Simulation summary

formula & symmetry & system & method & remark & result \\
\hline
ScAlO3 perovskite & - & substitutional zirconium on the scandium site (Zr(Sc)) & r2SCAN with HSE06 band edges & further charges may be stable & zero-phonon line for hole capture in charge state 0 5.61 eV; Franck–Condon relaxation energy on hole trapping by the 0 charge state 0.80 eV; mean phonon energy ħω for hole capture at q = 0 78 meV; lower bound on the Huang–Rhys factor S for hole capture in charge state 0 10.3; classical barrier for nonradiative hole capture in charge state 0 7.20 eV; luminescence band maximum for radiative capture of a hole by the defect with charge 0 4.81 eV \\
tetragonal GaAlSb2 & I-42d & antimony interstitial (Sb(i)) & r2SCAN+rVV10 with HSE06 band edges & - & ZPL (e⁻ capture at q = 0) 0.83 eV; dFC (electron capture, initial charge state 0) 0.12 eV; average phonon energy for electron capture in charge state 0 24 meV; S (Huang–Rhys, lower bound) for e⁻ capture at q = 0 5.2; classical NMP barrier (e⁻ capture, initial charge state 0) 1.00 eV; emission maximum assuming radiative electron capture by a center of charge 0 0.71 eV \\
NaCl-type CaSe & - & vacant selenium site (Vac(Se)) & r2SCAN+rVV10 with HSE06 band edges & further charges may be stable & ZPL (e⁻ capture at q = +2) 1.77 eV; dFC (electron capture, initial charge state +2) 0.44 eV; average phonon energy for electron capture in charge state +2 25 meV; S (Huang–Rhys, lower bound) for e⁻ capture at q = +2 17.2; classical NMP barrier (e⁻ capture, initial charge state +2) 1.02 eV; emission maximum assuming radiative electron capture by a center of charge +2 1.33 eV \\
orthorhombic Os2Si3 & Pbcn & vacant osmium site (Vac(Os)), crystallographic site 4c, frac. coords. [0, 0.04, 0.25] & r2SCAN with HSE06 band edges & further charges may be stable & zero-phonon line for hole capture in charge state 0 0.85 eV; Franck–Condon relaxation energy on hole trapping by the 0 charge state 0.25 eV; mean phonon energy ħω for hole capture at q = 0 37 meV; lower bound on the Huang–Rhys factor S for hole capture in charge state 0 6.8; classical barrier for nonradiative hole capture in charge state 0 0.35 eV; luminescence band maximum for radiative capture of a hole by the defect with charge 0 0.60 eV \\
orthorhombic CaY2S4 & Pnma & substitutional zirconium on the yttrium site (Zr(Y)), crystallographic site 4c, frac. coords. [0.35, 0.25, 0.3] & r2SCAN with HSE06 band edges & further charges may be stable & zero-phonon line for hole capture in charge state 0 2.10 eV; Franck–Condon relaxation energy on hole trapping by the 0 charge state 0.39 eV; mean phonon energy ħω for hole capture at q = 0 35 meV; lower bound on the Huang–Rhys factor S for hole capture in charge state 0 11.1; classical barrier for nonradiative hole capture in charge state 0 1.90 eV; luminescence band maximum for radiative capture of a hole by the defect with charge 0 1.71 eV \\
triclinic K3Ge(OH)S3·H2O & P-1 & substitutional aluminum on the germanium site (Al(Ge)) & r2SCAN with HSE06 band edges & further charges may be stable & ZPL (e⁻ capture at q = 0) 2.52 eV; dFC (electron capture, initial charge state 0) 1.12 eV; average phonon energy for electron capture in charge state 0 63 meV; S (Huang–Rhys, lower bound) for e⁻ capture at q = 0 17.7; classical NMP barrier (e⁻ capture, initial charge state 0) 0.44 eV; emission maximum assuming radiative electron capture by a center of charge 0 1.40 eV \\
monoclinic Zn3SeS2 & Cc & antisite sulfur on the zinc sublattice (S(Zn)), site 4a: 0.02 0.41 0.01 & r2SCAN with HSE06 band edges & - & zero-phonon line for hole capture in charge state -1 1.75 eV; Franck–Condon relaxation energy on hole trapping by the -1 charge state 0.93 eV; mean phonon energy ħω for hole capture at q = -1 12 meV; lower bound on the Huang–Rhys factor S for hole capture in charge state -1 79.7; classical barrier for nonradiative hole capture in charge state -1 0.18 eV; luminescence band maximum for radiative capture of a hole by the defect with charge -1 0.82 eV \\
monoclinic IrSbAs & P21/c & vacant antimony site (Vac(Sb)) & r2SCAN with HSE06 band edges & further charges may be stable & ZPL (e⁻ capture at q = 0) 0.64 eV; dFC (electron capture, initial charge state 0) 0.14 eV; average phonon energy for electron capture in charge state 0 18 meV; S (Huang–Rhys, lower bound) for e⁻ capture at q = 0 8.1; classical NMP barrier (e⁻ capture, initial charge state 0) 0.43 eV; emission maximum assuming radiative electron capture by a center of charge 0 0.50 eV \\
Mg6TiO8 & Fm-3m & Li on Mg's site & r2SCAN with HSE06 band edges & further charges may be stable & ZPL (e⁻ capture at q = 0) 4.20 eV; dFC (electron capture, initial charge state 0) 1.35 eV; average phonon energy for electron capture in charge state 0 65 meV; S (Huang–Rhys, lower bound) for e⁻ capture at q = 0 20.7; classical NMP barrier (e⁻ capture, initial charge state 0) 1.50 eV; emission maximum assuming radiative electron capture by a center of charge 0 2.85 eV \\
tetragonal BaPr2Sc2O7 & P42/mnm & substitutional zirconium on the praseodymium site (Zr(Pr)) & r2SCAN with HSE06 band edges & - & zero-phonon line for hole capture in charge state 0 4.78 eV; Franck–Condon relaxation energy on hole trapping by the 0 charge state 1.16 eV; mean phonon energy ħω for hole capture at q = 0 58 meV; lower bound on the Huang–Rhys factor S for hole capture in charge state 0 20.0; classical barrier for nonradiative hole capture in charge state 0 2.84 eV; luminescence band maximum for radiative capture of a hole by the defect with charge 0 3.62 eV \\
KTP-type KGeO(PO4) & - & substitutional Tm on the K site, Wyckoff site 4a, x = 0.12, y = 0.78, z = 0.25 & r2SCAN with HSE06 band edges & further charges may be stable & zero-phonon line for hole capture in charge state 0 3.51 eV; Franck–Condon relaxation energy on hole trapping by the 0 charge state 1.53 eV; mean phonon energy ħω for hole capture at q = 0 64 meV; lower bound on the Huang–Rhys factor S for hole capture in charge state 0 23.9; classical barrier for nonradiative hole capture in charge state 0 0.64 eV; luminescence band maximum for radiative capture of a hole by the defect with charge 0 1.98 eV \\
aragonite (CaCO3) & - & substitutional nitrogen on the oxygen site (N(O)), crystallographic site 8d, x/a = 0.09, y/b = 0.03, z/c = 0.82 & r2SCAN with HSE06 band edges & further charges may be stable & ZPL (e⁻ capture at q = 0) 3.45 eV; dFC (electron capture, initial charge state 0) 1.41 eV; average phonon energy for electron capture in charge state 0 87 meV; S (Huang–Rhys, lower bound) for e⁻ capture at q = 0 16.1; classical NMP barrier (e⁻ capture, initial charge state 0) 0.74 eV; emission maximum assuming radiative electron capture by a center of charge 0 2.04 eV \\
monoclinic Mg3Al14O24 & Cm & substitutional nitrogen on the oxygen site (N(O)), site 2a: 0.92 0 0.3 & r2SCAN with HSE06 band edges & - & ZPL (e⁻ capture at q = 0) 4.71 eV; dFC (electron capture, initial charge state 0) 1.51 eV; average phonon energy for electron capture in charge state 0 80 meV; S (Huang–Rhys, lower bound) for e⁻ capture at q = 0 18.8; emission maximum assuming radiative electron capture by a center of charge 0 3.20 eV \\
2H-YCuO2 & P63/mmc & interstitial H & r2SCAN with HSE06 band edges & - & zero-phonon line for hole capture in charge state -1 2.20 eV; Franck–Condon relaxation energy on hole trapping by the -1 charge state 0.53 eV; mean phonon energy ħω for hole capture at q = -1 58 meV; lower bound on the Huang–Rhys factor S for hole capture in charge state -1 9.1; classical barrier for nonradiative hole capture in charge state -1 1.33 eV; luminescence band maximum for radiative capture of a hole by the defect with charge -1 1.67 eV \\
fresnoite (Ba2TiSi2O8) & - & substitutional nitrogen on the oxygen site (N(O)), 2b site (0.5, 0, 0.37) & r2SCAN with HSE06 band edges & - & ZPL (e⁻ capture at q = 0) 3.70 eV; dFC (electron capture, initial charge state 0) 1.07 eV; average phonon energy for electron capture in charge state 0 85 meV; S (Huang–Rhys, lower bound) for e⁻ capture at q = 0 12.6; classical NMP barrier (e⁻ capture, initial charge state 0) 1.62 eV; emission maximum assuming radiative electron capture by a center of charge 0 2.63 eV \\
orthorhombic HgBeS2 & Pna21 & substitutional cobalt on the mercury site (Co(Hg)) & r2SCAN with HSE06 band edges & further charges may be stable & ZPL (e⁻ capture at q = +1) 2.40 eV; dFC (electron capture, initial charge state +1) 0.22 eV; average phonon energy for electron capture in charge state +1 46 meV; S (Huang–Rhys, lower bound) for e⁻ capture at q = +1 4.7; classical NMP barrier (e⁻ capture, initial charge state +1) 5.54 eV; emission maximum assuming radiative electron capture by a center of charge +1 2.19 eV \\
α-Al2O3 & R-3c & Ru on Al's site & r2SCAN with HSE06 band edges & further charges may be stable & zero-phonon line for hole capture in charge state -1 4.59 eV; Franck–Condon relaxation energy on hole trapping by the -1 charge state 1.17 eV; mean phonon energy ħω for hole capture at q = -1 85 meV; lower bound on the Huang–Rhys factor S for hole capture in charge state -1 13.9; classical barrier for nonradiative hole capture in charge state -1 2.49 eV; luminescence band maximum for radiative capture of a hole by the defect with charge -1 3.42 eV \\
Ge & - & substitutional chromium atom (Cr(Ge)) & r2SCAN with HSE06 band edges & further charges may be stable & ZPL (e⁻ capture at q = 0) 0.46 eV; dFC (electron capture, initial charge state 0) 0.16 eV; average phonon energy for electron capture in charge state 0 21 meV; S (Huang–Rhys, lower bound) for e⁻ capture at q = 0 7.7; classical NMP barrier (e⁻ capture, initial charge state 0) 0.13 eV; emission maximum assuming radiative electron capture by a center of charge 0 0.29 eV \\
Sr3SiO & Pnma & O vacancy & r2SCAN+rVV10 with HSE06 band edges & further charges may be stable & zero-phonon line for hole capture in charge state 0 0.47 eV; Franck–Condon relaxation energy on hole trapping by the 0 charge state 0.27 eV; mean phonon energy ħω for hole capture at q = 0 25 meV; lower bound on the Huang–Rhys factor S for hole capture in charge state 0 10.6; classical barrier for nonradiative hole capture in charge state 0 0.04 eV \\
tetragonal ZnBr2 & I41/acd & substitutional selenium on the bromine site (Se(Br)), Wyckoff position 32g (0.01, -0.0, 0.88) & r2SCAN+rVV10 with HSE06 band edges & - & zero-phonon line for hole capture in charge state -1 2.37 eV; Franck–Condon relaxation energy on hole trapping by the -1 charge state 0.43 eV; mean phonon energy ħω for hole capture at q = -1 26 meV; lower bound on the Huang–Rhys factor S for hole capture in charge state -1 16.6; classical barrier for nonradiative hole capture in charge state -1 2.19 eV; luminescence band maximum for radiative capture of a hole by the defect with charge -1 1.94 eV \\
tetragonal Na5Nd4Si4O16F & I-4 & antisite fluorine on the oxygen sublattice (F(O)), Wyckoff position 8g (0.2, 0.77, 0.05) & r2SCAN with HSE06 band edges & - & zero-phonon line for hole capture in charge state -1 4.92 eV; Franck–Condon relaxation energy on hole trapping by the -1 charge state 1.49 eV; mean phonon energy ħω for hole capture at q = -1 73 meV; lower bound on the Huang–Rhys factor S for hole capture in charge state -1 20.3; classical barrier for nonradiative hole capture in charge state -1 1.98 eV; luminescence band maximum for radiative capture of a hole by the defect with charge -1 3.43 eV \\
monoclinic Pb5Zr4TiO15 & Cm & substitutional ytterbium on the lead site (Yb(Pb)), site 2a: -0.0 0 0.41 & r2SCAN with HSE06 band edges & - & zero-phonon line for hole capture in charge state 0 2.46 eV \\
rutile (TiO2) & - & interstitial aluminum (Al(i)) & DFT-HSE06 & - & zero-phonon line for hole capture in charge state +2 3.14 eV; Franck–Condon relaxation energy on hole trapping by the +2 charge state 0.92 eV; mean phonon energy ħω for hole capture at q = +2 81 meV; lower bound on the Huang–Rhys factor S for hole capture in charge state +2 11.4; classical barrier for nonradiative hole capture in charge state +2 1.33 eV; luminescence band maximum for radiative capture of a hole by the defect with charge +2 2.21 eV \\
B-Nb2O5 & C2/c & substitutional titanium on the niobium site (Ti(Nb)) & r2SCAN with HSE06 band edges & - & ZPL (e⁻ capture at q = 0) 3.16 eV; dFC (electron capture, initial charge state 0) 1.01 eV; average phonon energy for electron capture in charge state 0 57 meV; S (Huang–Rhys, lower bound) for e⁻ capture at q = 0 17.7; classical NMP barrier (e⁻ capture, initial charge state 0) 1.15 eV; emission maximum assuming radiative electron capture by a center of charge 0 2.15 eV \\
orthorhombic Zn2GaO2N & Cmc21 & substitutional carbon on the nitrogen site (C(N)) & r2SCAN with HSE06 band edges & - & zero-phonon line for hole capture in charge state -1 1.84 eV; Franck–Condon relaxation energy on hole trapping by the -1 charge state 0.57 eV; mean phonon energy ħω for hole capture at q = -1 52 meV; lower bound on the Huang–Rhys factor S for hole capture in charge state -1 10.8; classical barrier for nonradiative hole capture in charge state -1 0.72 eV; luminescence band maximum for radiative capture of a hole by the defect with charge -1 1.28 eV \\
CaWO4 & I41/a & O vacancy & r2SCAN with HSE06 band edges & further charges may be stable & ZPL (e⁻ capture at q = +2) 3.25 eV; dFC (electron capture, initial charge state +2) 1.45 eV; average phonon energy for electron capture in charge state +2 51 meV; S (Huang–Rhys, lower bound) for e⁻ capture at q = +2 28.8; classical NMP barrier (e⁻ capture, initial charge state +2) 0.55 eV; emission maximum assuming radiative electron capture by a center of charge +2 1.80 eV \\
monoclinic Ag2PO3F & C2/c & vacant fluorine site (Vac(F)) & r2SCAN with HSE06 band edges & - & zero-phonon line for hole capture in charge state 0 1.55 eV; Franck–Condon relaxation energy on hole trapping by the 0 charge state 0.68 eV; mean phonon energy ħω for hole capture at q = 0 35 meV; classical barrier for nonradiative hole capture in charge state 0 0.28 eV; luminescence band maximum for radiative capture of a hole by the defect with charge 0 0.87 eV; 300 K emission peak width (FWHM) for capture of a VBM hole by the 0 charge state 0.47 eV \\
GeS2 & I-42d & Ge on S's site & r2SCAN with HSE06 band edges & - & ZPL (e⁻ capture at q = +2) 2.17 eV; dFC (electron capture, initial charge state +2) 0.74 eV; average phonon energy for electron capture in charge state +2 25 meV; S (Huang–Rhys, lower bound) for e⁻ capture at q = +2 29.3; classical NMP barrier (e⁻ capture, initial charge state +2) 0.68 eV; emission maximum assuming radiative electron capture by a center of charge +2 1.43 eV \\
chalcopyrite AgGaS2 & I-42d & vacant sulfur site (Vac(S)) & DD-RSH-CAM & - & zero-phonon line for hole capture in charge state -1 2.35 eV; Franck–Condon relaxation energy on hole trapping by the -1 charge state 0.37 eV; mean phonon energy ħω for hole capture at q = -1 28 meV; lower bound on the Huang–Rhys factor S for hole capture in charge state -1 13.5; classical barrier for nonradiative hole capture in charge state -1 2.63 eV; luminescence band maximum for radiative capture of a hole by the defect with charge -1 1.98 eV \\
zinc-blende GeSi & - & interstitial tungsten (W(i)) & r2SCAN with HSE06 band edges & - & ZPL (e⁻ capture at q = +1) 0.73 eV; dFC (electron capture, initial charge state +1) 0.10 eV; average phonon energy for electron capture in charge state +1 31 meV; S (Huang–Rhys, lower bound) for e⁻ capture at q = +1 3.1; classical NMP barrier (e⁻ capture, initial charge state +1) 1.04 eV; emission maximum assuming radiative electron capture by a center of charge +1 0.63 eV \\
Dy2ZnS4 & Pnma & S on Zn's site & r2SCAN with HSE06 band edges & - & ZPL (e⁻ capture at q = -1) 1.95 eV; dFC (electron capture, initial charge state -1) 0.66 eV; average phonon energy for electron capture in charge state -1 23 meV; S (Huang–Rhys, lower bound) for e⁻ capture at q = -1 28.4; classical NMP barrier (e⁻ capture, initial charge state -1) 0.63 eV; emission maximum assuming radiative electron capture by a center of charge -1 1.29 eV \\
monoclinic La5O2NS4 & C2/m & substitutional carbon on the nitrogen site (C(N)) & r2SCAN with HSE06 band edges & further charges may be stable & zero-phonon line for hole capture in charge state -1 1.46 eV; Franck–Condon relaxation energy on hole trapping by the -1 charge state 0.53 eV; mean phonon energy ħω for hole capture at q = -1 35 meV; lower bound on the Huang–Rhys factor S for hole capture in charge state -1 15.2; classical barrier for nonradiative hole capture in charge state -1 0.41 eV; luminescence band maximum for radiative capture of a hole by the defect with charge -1 0.93 eV \\